First-principles data

At the r2SCAN meta-GGA level, plutonium ruthenium carbide (PuRu3C) [Pm-3m] shows an average partial charge on plutonium by Bader partitioning of 1.33 e, an average partial charge on ruthenium by Bader partitioning of -0.09 e and an average partial charge on carbon by Bader partitioning of -1.06 e.